crystal, symmetry, system, functional, remark, result
RhIr₂, Immm, -, r2SCAN meta-GGA, -, avg. Bader charge (Rh) 0.10 e; avg. Bader charge (Ir) -0.05 e
Co₄Ni₄N, I4/mmm, +3.6% axial strain along [001] at fixed cross-section, DFT (PBEsol), -, total magnetic moment per atom 0.87 Bohr magnetons per atom
copper(I) perrhenate, I4₁cd, -, rev-vdW-DF2, doubtful: it includes the strain energy of another functional's geometry, enthalpy of formation -1.35 eV atom⁻¹
La₂Al₂GeS₈, Cmc2₁, -, r2SCAN meta-GGA, signs depend on the cell's orientation, second harmonic generation (SHG) coefficient d33 5.94 pm/V; second harmonic generation (SHG) coefficient d32 2.19 pm/V; second harmonic generation (SHG) coefficient d31 -0.50 pm/V
Ca2AuZn2P3, P63/mmc, -, r2SCAN meta-GGA, -, reflectance at 450 nm 42 %; reflectance at 550 nm 40 %; reflectance at 633 nm 35 %; reflectance at 650 nm 34 %
Cs2SeF2Br3Cl, Fmm2, -, r2SCAN meta-GGA, -, avg. NN distance (Br) 2.605 Å
La₄RuSeS₂, P2/m, -, r²SCAN+rVV10, -, distance between the nearest lanthanum and ruthenium atoms 2.75 Å; distance between the nearest lanthanum and sulfur atoms 2.92 Å; distance between the nearest lanthanum and selenium atoms 3.01 Å
BaSc2S3, P-3m1, -, DFT (PBEsol), -, unit-cell edge length a 3.795 Å; cell length c 9.920 Å
SrCuSF, P4/nmm, uniaxially strained by -1.2% along [001], M08-SO, -, lowest photon energy hν with α ≥ 10 μm⁻¹ 5.996 eV; optical reflectivity at a wavelength of 589 nm 11.06 %; n at 589 nm 1.997; extinction coefficient at 589 nm 0.000; n at 193 nm 2.592; extinction coefficient at 193 nm 0.278
CuMnCrS₄, Imma, -, r2SCAN meta-GGA, -, bare plasma frequency ωpl 1.15 eV; rms band velocity at the Fermi level 2.11 ×10⁵ m/s; interconnect figure of merit ρλ 86.1 ×10⁻¹⁶ Ω m²; plasma frequency along the direction where it is lowest 0.98 eV; largest principal value of ωp 1.34 eV; ρ0λ along the best axis 71.2 ×10⁻¹⁶ Ω m²
NbCoRuAl, F-43m, -, r2SCAN meta-GGA, -, bare plasma frequency ωpl 2.89 eV; rms band velocity at the Fermi level 3.64 ×10⁵ m/s; interconnect figure of merit ρλ 21.9 ×10⁻¹⁶ Ω m²
Hg₃ZrO₂F₆, P-3m1, -, r²SCAN+rVV10, -, average Bader volume per Hg atom 21.4 Å^3; average Bader volume per Zr atom 9.8 Å^3; average Bader volume per O atom 15.0 Å^3; average Bader volume per F atom 16.4 Å^3
RuPt3, Pmmm, -, DFT (PBEsol), -, λ 0.441; electronic mean free path at T = 300 K 5.274 nm
C₄H₁₆B₂N₂, P-1, -, r²SCAN+rVV10, -, distance between the nearest carbon and hydrogen atoms 1.09 Å; distance between the nearest hydrogen and boron atoms 1.21 Å; distance between the nearest carbon and nitrogen atoms 1.47 Å
BaAgSF, P4/nmm, p-type conduction, r²SCAN+SOC, -, highest power factor normalised by the relaxation time at 300 K 14 ×10¹⁰ W/(m K² s); highest power factor normalised by the relaxation time at 600 K 25 ×10¹⁰ W/(m K² s); highest power factor normalised by the relaxation time at 900 K 32 ×10¹⁰ W/(m K² s)
ZrPt₂SSe₅, P3m1, uniaxially strained by +1.5% along [0001], r²SCAN+D3(BJ), -, N(E) within ~0.2 eV of EF 0.093 states/eV per atom